| compound | symmetry | theory | result |
|---|---|---|---|
| half-Heusler ScNiBi | - | LDA | cell volume (Z = 4) 227.6 Å³ |
| rhombohedral Ag1 La1 O2 | R-3m | PET-OMAD-S (machine-learned potential) | volume of the conventional unit cell (hexagonal axes) 226.4 Å³; number of formula units Z 3 |
| Al2TaNbSe8 | Immm | r2SCAN | unit-cell volume 558.6 Å³; number of atoms in the cell 24 |
| rhombohedral As1 In2 N1 | R3m | PET-OMAD-S (machine-learned potential) | cell volume (hexagonal axes, Z = 3) 255.9 Å³ |